DFT results

GGA-PBEsol gives rock salt plutonium antimonide (remark: other calculations of this phase find no net moment) a total magnetic moment per formula unit of 5.00 μB.
r2SCAN+U gives Co7 Mn1 O48 Sr16 Te8 (P-1) (remark: the magnetic order is undecided) a magnetic moment per formula unit of 2.00 μB.
r²SCAN predicts that Li16La7Co8InH64 (P-3m1) has a magnetic moment per formula unit of 0.00 μB.
r²SCAN gives O6 P1 V1 Zn1 (P1) a net moment per formula unit of 0.00 μB.
WC predicts that VTaSe4 (Cmmm) (remark: another spin order may be lower) has a magnetic moment of 1.73 μB per formula unit.
HISS gives Ag1 Fe1 Pd3 (Cmcm) (remark: another spin order may be lower) a total spin moment of 4.01 μB per formula unit.
r2SCAN+SOC gives fluorite-type neptunium dihydride (remark: not the ground state) a magnetic moment per formula unit of 3.36 μB.
r2SCAN+rVV10 gives Fe5Co4Pd (P4/m) (remark: another spin order may be lower) a magnetic moment per formula unit of 23.02 μB.
r2SCAN+U gives Ca2 Hf1 O6 Ti1 (R3) a net moment of 0.00 μB/formula unit.
r2SCAN+rVV10 predicts that Ge1 Se2 Sn1 (Pmc21) has a total magnetization of 0.00 μB per formula unit.
r²SCAN gives Co1 In2 Te4 (C2) (remark: another spin order may be lower) a total spin moment per formula unit of 3.00 μB.
AM05 gives cobaltous fluoride (P42/mnm) a total spin moment of 3.0 μB per formula unit.